Simulation summary

YZnAlC2 [P3m1], temperature: 300 by Boltzmann equation in PET-MAD, on a structure that the potential relaxed and DFT didn't → coherence (tunnelling) conductivity normalised to total κ_L at 300 K (BTE, MLIP force constants) 1 %, fraction of the scattering of heat-carrying phonons arising from four-phonon (4ph) processes at 300 K in a Boltzmann transport calculation with a machine learning interatomic potential (MLIP) 4 %, phonon mean free path at which the normalized cumulative κ_L reaches 0.5 (BTE with an MLFF, T = 300 K) 77.0 nm
Li2GeWN4 [Pmn21], temperature: 300 by Boltzmann equation in PET-MAD, on a structure that the potential relaxed and DFT didn't → coherence (tunnelling) conductivity normalised to total κ_L at 300 K (BTE, MLIP force constants) 1 %, fraction of the scattering of heat-carrying phonons arising from four-phonon (4ph) processes at 300 K in a Boltzmann transport calculation with a machine learning interatomic potential (MLIP) 3 %, phonon mean free path at which the normalized cumulative κ_L reaches 0.5 (BTE with an MLFF, T = 300 K) 95.8 nm
SrBeF4 [Pna21], temperature: 300 by Boltzmann equation in PET-MAD, on a structure that the potential relaxed and DFT didn't → coherence (tunnelling) conductivity normalised to total κ_L at 300 K (BTE, MLIP force constants) 48 %, fraction of the scattering of heat-carrying phonons arising from four-phonon (4ph) processes at 300 K in a Boltzmann transport calculation with a machine learning interatomic potential (MLIP) 10 %, phonon mean free path at which the normalized cumulative κ_L reaches 0.5 (BTE with an MLFF, T = 300 K) 3.7 nm
KCuO2 [Cmcm], temperature: 300 by Boltzmann equation in PET-MAD, on a structure that the potential relaxed and DFT didn't → coherence (tunnelling) conductivity normalised to total κ_L at 300 K (BTE, MLIP force constants) 7 %, fraction of the scattering of heat-carrying phonons arising from four-phonon (4ph) processes at 300 K in a Boltzmann transport calculation with a machine learning interatomic potential (MLIP) 20 %, phonon mean free path at which the normalized cumulative κ_L reaches 0.5 (BTE with an MLFF, T = 300 K) 5.4 nm
Y2Mg2ZnN4 [R-3m], temperature: 300 by Boltzmann equation in PET-MAD, on a structure that the potential relaxed and DFT didn't → coherence (tunnelling) conductivity normalised to total κ_L at 300 K (BTE, MLIP force constants) 3 %, fraction of the scattering of heat-carrying phonons arising from four-phonon (4ph) processes at 300 K in a Boltzmann transport calculation with a machine learning interatomic potential (MLIP) 6 %, phonon mean free path at which the normalized cumulative κ_L reaches 0.5 (BTE with an MLFF, T = 300 K) 19.3 nm
Rb2SrHgSb2 [Pmc21], temperature: 300 by Boltzmann equation in PET-OMAD, on a structure that the potential relaxed and DFT didn't → coherence (tunnelling) conductivity normalised to total κ_L at 300 K (BTE, MLIP force constants) 31 %, fraction of the scattering of heat-carrying phonons arising from four-phonon (4ph) processes at 300 K in a Boltzmann transport calculation with a machine learning interatomic potential (MLIP) 11 %, phonon mean free path at which the normalized cumulative κ_L reaches 0.5 (BTE with an MLFF, T = 300 K) 11.4 nm
CsZnAs [P4/nmm], temperature: 300 by Boltzmann equation in PET-MAD, on a structure that the potential relaxed and DFT didn't → coherence (tunnelling) conductivity normalised to total κ_L at 300 K (BTE, MLIP force constants) 6 %, fraction of the scattering of heat-carrying phonons arising from four-phonon (4ph) processes at 300 K in a Boltzmann transport calculation with a machine learning interatomic potential (MLIP) 17 %, phonon mean free path at which the normalized cumulative κ_L reaches 0.5 (BTE with an MLFF, T = 300 K) 13.9 nm
scheelite-type PbWO4 [I41/a], temperature: 300 by Boltzmann equation in PET-MAD, on a structure that the potential relaxed and DFT didn't → coherence (tunnelling) conductivity normalised to total κ_L at 300 K (BTE, MLIP force constants) 26 %, fraction of the scattering of heat-carrying phonons arising from four-phonon (4ph) processes at 300 K in a Boltzmann transport calculation with a machine learning interatomic potential (MLIP) 19 %, phonon mean free path at which the normalized cumulative κ_L reaches 0.5 (BTE with an MLFF, T = 300 K) 3.2 nm
Li2B2Se5 [Cmme], temperature: 300 by Boltzmann equation in PET-MAD, on a structure that the potential relaxed and DFT didn't → coherence (tunnelling) conductivity normalised to total κ_L at 300 K (BTE, MLIP force constants) 14 %, fraction of the scattering of heat-carrying phonons arising from four-phonon (4ph) processes at 300 K in a Boltzmann transport calculation with a machine learning interatomic potential (MLIP) 12 %, phonon mean free path at which the normalized cumulative κ_L reaches 0.5 (BTE with an MLFF, T = 300 K) 7.9 nm
Na2ZnNi2O6 [C2/m], temperature: 300 by Boltzmann equation in PET-MAD, on a structure that the potential relaxed and DFT didn't → coherence (tunnelling) conductivity normalised to total κ_L at 300 K (BTE, MLIP force constants) 4 %, fraction of the scattering of heat-carrying phonons arising from four-phonon (4ph) processes at 300 K in a Boltzmann transport calculation with a machine learning interatomic potential (MLIP) 7 %, phonon mean free path at which the normalized cumulative κ_L reaches 0.5 (BTE with an MLFF, T = 300 K) 28.9 nm
orthorhombic FeTe2, temperature: 300, grain: 50 by Boltzmann equation in PET-MAD, on a structure that the potential relaxed and DFT didn't → coherence (tunnelling) conductivity normalised to total κ_L at 300 K (BTE, MLIP force constants) 0.0 %, fraction of the scattering of heat-carrying phonons arising from four-phonon (4ph) processes at 300 K in a Boltzmann transport calculation with a machine learning interatomic potential (MLIP) 3 %, phonon mean free path at which the normalized cumulative κ_L reaches 0.5 (BTE with an MLFF, T = 300 K) 77.9 nm, average lattice thermal conductivity at 300 K for a grain size of 50 nm (BTE, machine-learning potential) 7.2 W m⁻¹ K⁻¹
KLaZn4P4 [P-3m1], temperature: 300 by Boltzmann equation in PET-MAD, on a structure that the potential relaxed and DFT didn't → coherence (tunnelling) conductivity normalised to total κ_L at 300 K (BTE, MLIP force constants) 3 %, fraction of the scattering of heat-carrying phonons arising from four-phonon (4ph) processes at 300 K in a Boltzmann transport calculation with a machine learning interatomic potential (MLIP) 16 %, phonon mean free path at which the normalized cumulative κ_L reaches 0.5 (BTE with an MLFF, T = 300 K) 20.0 nm
YSiTe3 [R-3], temperature: 300 by Boltzmann equation in PET-MAD, on a structure that the potential relaxed and DFT didn't → coherence (tunnelling) conductivity normalised to total κ_L at 300 K (BTE, MLIP force constants) 2 %, fraction of the scattering of heat-carrying phonons arising from four-phonon (4ph) processes at 300 K in a Boltzmann transport calculation with a machine learning interatomic potential (MLIP) 8 %, phonon mean free path at which the normalized cumulative κ_L reaches 0.5 (BTE with an MLFF, T = 300 K) 65.2 nm
LiCu2VS4 [P-42m], temperature: 300 by Boltzmann equation in PET-MAD, on a structure that the potential relaxed and DFT didn't → coherence (tunnelling) conductivity normalised to total κ_L at 300 K (BTE, MLIP force constants) 2 %, fraction of the scattering of heat-carrying phonons arising from four-phonon (4ph) processes at 300 K in a Boltzmann transport calculation with a machine learning interatomic potential (MLIP) 13 %, phonon mean free path at which the normalized cumulative κ_L reaches 0.5 (BTE with an MLFF, T = 300 K) 51.6 nm
AgTaB2O6 [R-3], temperature: 300 by Boltzmann equation in PET-MAD, on a structure that the potential relaxed and DFT didn't → coherence (tunnelling) conductivity normalised to total κ_L at 300 K (BTE, MLIP force constants) 6 %, fraction of the scattering of heat-carrying phonons arising from four-phonon (4ph) processes at 300 K in a Boltzmann transport calculation with a machine learning interatomic potential (MLIP) 17 %, phonon mean free path at which the normalized cumulative κ_L reaches 0.5 (BTE with an MLFF, T = 300 K) 11.3 nm, 300 K lattice thermal conductivity (LTC) along a from the Peierls–Boltzmann equation using a machine-learned potential 4.69 W m⁻¹ K⁻¹, b-axis lattice thermal conductivity at 300 K (machine-learned interatomic potential, phonon BTE) 4.69 W m⁻¹ K⁻¹, c-axis phonon thermal conductivity κ_ph at T = 300 K (Boltzmann transport equation, MLFF) 2.02 W m⁻¹ K⁻¹
Cs3InSb2 [Ibam], temperature: 300 by Boltzmann equation in PET-OMAD, on a structure that the potential relaxed and DFT didn't → coherence (tunnelling) conductivity normalised to total κ_L at 300 K (BTE, MLIP force constants) 21 %, fraction of the scattering of heat-carrying phonons arising from four-phonon (4ph) processes at 300 K in a Boltzmann transport calculation with a machine learning interatomic potential (MLIP) 16 %, phonon mean free path at which the normalized cumulative κ_L reaches 0.5 (BTE with an MLFF, T = 300 K) 8.6 nm
Ca2CuPS [P63/mmc], temperature: 300 by Boltzmann equation in PET-MAD, on a structure that the potential relaxed and DFT didn't → coherence (tunnelling) conductivity normalised to total κ_L at 300 K (BTE, MLIP force constants) 2 %, fraction of the scattering of heat-carrying phonons arising from four-phonon (4ph) processes at 300 K in a Boltzmann transport calculation with a machine learning interatomic potential (MLIP) 7 %, phonon mean free path at which the normalized cumulative κ_L reaches 0.5 (BTE with an MLFF, T = 300 K) 23.8 nm
NbRuAs [F-43m], temperature: 300 by Boltzmann equation in PET-OMat, on a structure that the potential relaxed and DFT didn't → coherence (tunnelling) conductivity normalised to total κ_L at 300 K (BTE, MLIP force constants) 0.0 %, fraction of the scattering of heat-carrying phonons arising from four-phonon (4ph) processes at 300 K in a Boltzmann transport calculation with a machine learning interatomic potential (MLIP) 6 %, phonon mean free path at which the normalized cumulative κ_L reaches 0.5 (BTE with an MLFF, T = 300 K) 44.6 nm
LaWN3 [Pna21], temperature: 300 by Boltzmann equation in PET-MAD, on a structure that the potential relaxed and DFT didn't → coherence (tunnelling) conductivity normalised to total κ_L at 300 K (BTE, MLIP force constants) 16 %, fraction of the scattering of heat-carrying phonons arising from four-phonon (4ph) processes at 300 K in a Boltzmann transport calculation with a machine learning interatomic potential (MLIP) 6 %, phonon mean free path at which the normalized cumulative κ_L reaches 0.5 (BTE with an MLFF, T = 300 K) 6.0 nm
NaAuF4 [I4/mcm], temperature: 300 by Boltzmann equation in PET-MAD, on a structure that the potential relaxed and DFT didn't → coherence (tunnelling) conductivity normalised to total κ_L at 300 K (BTE, MLIP force constants) 13 %, fraction of the scattering of heat-carrying phonons arising from four-phonon (4ph) processes at 300 K in a Boltzmann transport calculation with a machine learning interatomic potential (MLIP) 18 %, phonon mean free path at which the normalized cumulative κ_L reaches 0.5 (BTE with an MLFF, T = 300 K) 7.8 nm
CuGaGe2P4 [I-4], temperature: 300 by Boltzmann equation in PET-MAD, on a structure that the potential relaxed and DFT didn't → coherence (tunnelling) conductivity normalised to total κ_L at 300 K (BTE, MLIP force constants) 0.0 %, fraction of the scattering of heat-carrying phonons arising from four-phonon (4ph) processes at 300 K in a Boltzmann transport calculation with a machine learning interatomic potential (MLIP) 12 %, phonon mean free path at which the normalized cumulative κ_L reaches 0.5 (BTE with an MLFF, T = 300 K) 335.8 nm